Simulation summary

compound & space group & case & functional & remark & result \\
\hline
SnCaSSe & Pmm2, orthorhombic & - & PET-MAD-S 1.6 (machine-learned potential) & - & lowest optical phonon at the zone centre (negative if imaginary) 17.32 cm⁻¹ \\
Zr$_{3}$Y$_{4}$O$_{12}$ & P-1, triclinic & native O interstitial ($\mathrm{O_{i}}$), in the growth that favours it most & r²SCAN with HSE06 band edges & - & formation energy with Fermi level in mid gap -0.05 eV \\
Bi$_{3}$O$_{5}$ & P-1, triclinic & conduction electrons & r²SCAN + SOC & - & Seebeck coefficient at 600 K (doping 1e+18 per cm³) -727 μV/K; Seebeck coefficient at 600 K (doping 1e+19 per cm³) -528 μV/K; Seebeck coefficient at 600 K (doping 1e+20 per cm³) -331 μV/K; Seebeck coefficient at 600 K (doping 1e+21 per cm³) -136 μV/K \\
Re$_{2}$Cd$_{2}$O$_{7}$ & Fd-3m, cubic & - & DFT-r2SCAN & - & interband ε2 (3 eV) 1.9; interband ε2 (5 eV) 4.9 \\
Ba$_{7}$FeB$_{6}$O$_{18}$ & R-3, rhombohedral & - & r²SCAN+U & may be too low, without LO-TO splitting & highest phonon frequency 1260 cm-1 \\
ordered SnS$_{1.5}$Se$_{0.5}$ & Ima2, orthorhombic & -3% biaxial strain in the (001) plane & DFT (LDA) & - & energy relative to the unstrained cell 13.33 meV/atom; mean in-plane stress, positive in tension -3.184 GPa \\
GaHgBr$_{4}$ & P-1, triclinic & at 6 GPa & r²SCAN+D3(BJ) & - & lowest optical phonon at the zone centre (negative if imaginary) 26.31 cm⁻¹ \\
HfO2 & Pca21 & Zr on Hf's site next to interstitial O & DFT-HSE06 & - & net spin moment (charge 0) 0 μB; net spin moment (charge -2) 0 μB \\
a-Si-B-O-N (cation ratio Si:B = 77:23, N/(N+O) = 0.5) & - & - & r²SCAN with HSE06's shift & a learned potential made the glass & calculated Tauc gap 5.029 eV; refractive index at 633 nm 1.736 \\
Ga$_{2}$Ca$_{2}$O$_{5}$ & Ima2, orthorhombic & Se on the O site ($\mathrm{Se_{O}}$) (6-fold site), 1 in 20 & PBEsol+D3(BJ) & doubtful: it includes the strain energy of another functional's geometry & substitution energy 5.6 eV \\
C$_{15}$H$_{11}$FN$_{2}$O$_{3}$S & P-1, triclinic & - & r²SCAN+rVV10 & - & electron mass (at 10° from a) 2.7 m_e; electron mass (at 17° from [01−1]) 4.6 m_e; electron mass (at 27° from the normal to the ac plane) 28 m_e \\
Sb3Be on amorphous ZrO2 & - & - & r²SCAN with HSE06 band edges & a learned potential made the glass; doubtful & hole barrier 3.865 eV \\